First-principles data

We ran VASP (PBEsol with hybrid band edges) on Si_(1−x)Ge_x (x = 39%) doped with 10^19.33 cm⁻³ Ga and grown at 650 °C (remark: in holes, at the solubility limit) and found that its log10 of the doping limit per cm³ is 19.56. We ran HSE06 defect energies in mass-action equilibrium on CuAlO2 doped to 10^19.85 cm⁻³ with magnesium and prepared at a growth temperature of 1080 °C, a copper share of 1 and an anion share of 0.85 (remark: in holes, at the solubility limit) and found that its log10 of the doping limit per cm³ is 17.54. We ran our DFT code (r²SCAN) on SnS containing 10^16 Na atoms/cm³, grown at 500 °C and anion richness 0 (0 = anion-poor, 1 = anion-rich) (remark: in holes, at the solubility limit) and found that its log10 of the doping limit per cm³ is 20.36. When zinc-doped AlSb with a dopant concentration of 10^18.8 cm⁻³, annealed at 400 °C after growth at 800 °C, an anion share of 0.9 and a hydrogen partial pressure of 10^−1 bar is calculated with HSE (33% exact exchange) defect energies in mass action (remark: in holes, at the solubility limit), the log10 of the doping limit per cm³ is 20.13. When GaSe, doped with 10^19 cm⁻³ Zn, grown at 900 °C with anion share 1 is calculated with VASP (PBEsol with hybrid band edges) (remark: in holes, at the solubility limit), the log10 of the doping limit per cm³ is 15.69. When GaSb, doped with 10^19.95 cm⁻³ Zn, grown at 700 °C with anion share 0.9 is calculated with HSE (33% exact exchange) defect energies in mass action (remark: in holes, at the solubility limit), the log10 of the doping limit per cm³ is 20.51. When beryllium-doped c-BN with a doping level of 10^18.7 cm⁻³, grown in 10^−3.5 bar of hydrogen at 1700 °C (anion share 1) and post-annealed at 575 °C is calculated with HSE06 (33% exact exchange in cubic BN) defect energies in mass action (remark: hydrogen from H2 or its compound with the anion, whichever gives it the lower chemical potential; in holes, at the solubility limit), the log10 of the doping limit per cm³ is 17.36. We ran our DFT code (r²SCAN) on tantalum-doped WS2 with a dopant concentration of 10^20.6 cm⁻³, annealed at 425 °C after growth at 1000 °C, an anion share of 0.75 and a hydrogen partial pressure of 10^−3.5 bar (remark: hydrogen from H2 or its compound with the anion, whichever gives it the lower chemical potential; in holes, at the solubility limit) and found that its log10 of the doping limit per cm³ is 20.76. We ran VASP (PBEsol with hybrid band edges) on ZnTe containing 10^17.4 As atoms/cm³, grown at 1000 °C and anion richness 0.2 (0 = anion-poor, 1 = anion-rich) (remark: in holes, at the solubility limit) and found that its log10 of the doping limit per cm³ is 19.54. We ran VASP (PBEsol) on InAs containing 10^18.85 Be atoms/cm³, grown at 900 °C and anion richness 0.54 (0 = anion-poor, 1 = anion-rich) (remark: in holes, at the solubility limit) and found that its log10 of the doping limit per cm³ is 20.26. When aluminum-doped germanium with a dopant concentration of 10^19.75 cm⁻³, grown at 675 °C under a hydrogen partial pressure of 10^−1.5 bar and subsequently annealed at 675 °C is calculated with VASP (PBEsol with hybrid band edges) (remark: in holes, at the solubility limit), the log10 of the doping limit per cm³ is 20.20. When Ge, doped with 10^20.05 cm⁻³ Ga, grown at 700 °C is calculated with VASP (PBEsol with hybrid band edges) (remark: in holes, at the solubility limit), the log10 of the doping limit per cm³ is 20.49. When aluminum-doped 4H-SiC with a doping concentration of 10^18.8 cm⁻³, grown at 1950 °C, an anion share of 0.9 and a hydrogen pressure of 10^−1 bar is calculated with VASP (PBEsol) (remark: hydrogen from H2 or its compound with the anion, whichever gives it the lower chemical potential; in holes, at the solubility limit), the log10 of the doping limit per cm³ is 20.47. We ran our DFT code (r²SCAN) on GaAs containing 10^16.6 Zn atoms/cm³, grown at 500 °C and anion richness 1 (0 = anion-poor, 1 = anion-rich) (remark: in holes, at the solubility limit) and found that its log10 of the doping limit per cm³ is 19.65. We ran VASP (PBEsol) on sodium-doped SnO with a dopant concentration of 10^19.9 cm⁻³, annealed at 275 °C after growth at 700 °C, an anion share of 1 and a hydrogen partial pressure of 10^−2.5 bar (remark: hydrogen from H2 or its compound with the anion, whichever gives it the lower chemical potential; in holes, at the solubility limit) and found that its log10 of the doping limit per cm³ is 19.66. When silicon containing 10^18.5 aluminum atoms per cm³ and grown at 1200 °C is calculated with VASP (PBEsol) (remark: in holes, at the solubility limit), the log10 of the doping limit per cm³ is 19.68.